DFT results

Task: estimate the HSE06 + SOC result for electrons in LaCuS2 (space group P21/c).
Answer: maximum power factor per unit relaxation time (PF/τ) for Seebeck magnitudes ≥ 100 μV/K at 300 K 3.7 ×10¹⁰ W/(m K² s) and maximum power factor per unit relaxation time (PF/τ) for Seebeck magnitudes ≥ 100 μV/K at 600 K 19 ×10¹⁰ W/(m K² s)

Q: What does vdW-DF-cx give for orthorhombic ordered Rb0.5K0.5Sr0.75Ca0.25Sb (space group Fmm2)?
A: The calculated bandgap is 1.24 eV.

Task: estimate the r2SCAN+U result for trigonal barium nickel tantalate (space group P-3m1).
Answer: average on-site force constant of Ba 117 N/m, average on-site force constant of Ni 153 N/m, average on-site force constant of Ta 506 N/m and average on-site force constant of O 188 N/m

Q: What does r2SCAN give for tetragonal CrGeO4 (1 0 0) (space group I4_1md)?
A: The surface energy γ is 0.99 J m-2.

Q: What does r2SCAN give for orthorhombic Sn4Rh2La (1 0 1) (space group Pnma) (top layer Rh, then Sn, a half-occupied layer of Sn, a half-occupied layer of Sn, Sn, Rh, Rh and Rh)?
A: The outward shift δz of outer Rh atoms with respect to mid-slab is -0.28 Å.

Q: What does r2SCAN give for wolframite-type magnesium molybdate?
A: The distance to the convex hull is 6 meV/atom, the cohesive energy is 5.60 eV per atom and the ρ_calc is 4.69 g cm⁻³.

Task: estimate the r2SCAN+rVV10 result for CsAtCl6 (space group R-3m).
Answer: electron density-of-states effective mass 4.8 mₑ, effective conduction band density of states (300 K) 2.6e+20 cm⁻³, CB1–CB2 separation 0.00 eV, hole eff. mass 1.8 mₑ, hole density-of-states effective mass 2.1 mₑ and valence band effective density of states Nv at 300 K 7.6e+19 cm⁻³

Q: What does r2SCAN+rVV10 give for WCo2 (space group C2/m)?
A: The formation energy from the elements is 0.21 eV per atom.

Task: estimate the r2SCAN result for Tm2Ru2O7 (space group Fd-3m).
Answer: average on-site force constant of Tm 191 N/m, average on-site force constant of Ru 463 N/m and average on-site force constant of O 212 N/m

Q: What does r2SCAN give for orthorhombic SrAu2S4O16 (space group Fddd)?
A: The average on-site force constant of Sr is 105 N/m, the average on-site force constant of Au is 469 N/m, the average on-site force constant of S is 1196 N/m and the average on-site force constant of O is 377 N/m.

Task: estimate the r2SCAN+U result for orthorhombic Co2CaO4 (space group Pmmn).
Answer: calculated bandgap 2.73 eV

Q: What does r2SCAN give for tetragonal TiSc2Mg2 (space group I4/mmm) (strained +2.25% in shear between [001] and [110])?
A: The average nearest-neighbour interatomic distance is 3.023 Å, the min. Ti–1NN distance is 2.998 Å and the largest Ti–ligand distance in the first coordination shell is 3.199 Å.

Task: estimate the r2SCAN+U+rVV10 result for monoclinic CrLiBr4 (space group P2/m) (300 K).
Answer: median mean free path Λ of thermal energy carriers 15 nm, thermal-conductivity-weighted median phonon group velocity 1.8 km/s and median τ of heat-carrying phonons 7.3 ps

Task: estimate the r2SCAN result for monoclinic Hf5YN6 (space group C2/m).
Answer: per-atom electron population of the occupied Y(4d) states 1.8, centroid of the occupied Y 4d PDOS (EF = 0) -4.53 eV, per-atom electron population of the occupied Hf(5d) states 2.3, centroid of the occupied Hf 5d PDOS (EF = 0) -4.65 eV, per-atom electron population of the occupied N(2p) states 4.1 and centroid of the occupied N 2p PDOS (EF = 0) -5.58 eV

Q: What does r2SCAN+rVV10 give for monoclinic CaBa2P2 (space group P2_1/c)?
A: The band-gap shift per unit pressure is -4.8 meV/GPa, the calculated hydrostatic deformation potential of the gap (dE_g/dlnV) is 0.17 eV, the calculated logarithmic volume derivative of the minimum direct bandgap is -0.09 eV and the B is 35.9 GPa.

Q: What does r2SCAN give for the (0001) surface of Zr5Sn3Se (space group P63/mcm) (ending in ZrSe (out of Zr2Se) over Zr3Sn3 and, on the other side, ending in Zr (out of Zr2Se) over Zr3Sn3)?
A: The mean surface energy γ is 1.44 J m-2 and the mean tensile surface stress averaged over in-plane directions is 1.0 N/m.